Compound  Space group  Case  Method  Remark  Formation energy from the elements [eV/atom]
Al4 Cu1 Rh1  C2/m  -  DFT-r2SCAN  -  -0.44
Po2 Ta1 Te3  Cmcm  -  vdW-DF-cx  -  -0.12
K2 S1 Se5 Sn2  P1  -  DFT (LDA)  -  -0.63
As1 Cu1 La1 P1  Imm2  -  DFT-r2SCAN  -  -0.95
Rb3Nd2PmS6  C2/m  -  r2SCAN+rVV10  -  -2.14
ordered AlSb0.5As0.5  P-421m  (2+2) SL  PBEsol+D3(BJ)  -  -0.09
Hf1 N2 Zn1  Pna21  -  DFT-r2SCAN  -  -1.12
Ge2 Mg1 Sc2  P4/mbm  -  OFR2  doubtful: it includes the strain energy of another functional's geometry  -0.75
SbS2  C2/m  -  r2SCAN+D3(BJ)  -  -0.32
Ba4 Bi2 O12 Sb1 Y1  P4/mmm  -  DFT-r2SCAN  -  -2.45
Cd1 Ru1 Ti3 Zn1  I4/mmm  -  r2SCAN-L  doubtful: it includes the strain energy of another functional's geometry  -0.24
TlSr2YCu2O7  P4/mmm  -  DFT-r2SCAN  -  -2.10